Computed values

NdPtAl [Pnma] was studied in DFT (r2SCAN), where its superconducting transition temperature for μ* = 0.10 without 4f moments equals 2.2 K and its superconducting transition temperature for μ* = 0.16 without 4f moments equals 0.91 K.